{"compound": "ReO3-type WO3", "method": "DFT-r2SCAN", "bulk elastic modulus [GPa]": 256, "expt.": "WO3 (P21/c): bulk modulus = 27 GPa"}
{"compound": "CaAu2In", "space_group": "No. 225", "method": "DFT-r2SCAN", "bulk elastic modulus [GPa]": 72}
{"compound": "ZrIrAl", "space_group": "No. 38", "method": "DFT-r2SCAN", "bulk elastic modulus [GPa]": 179}
{"compound": "Cr2CoC", "space_group": "No. 62", "method": "DFT-r2SCAN", "bulk elastic modulus [GPa]": 175}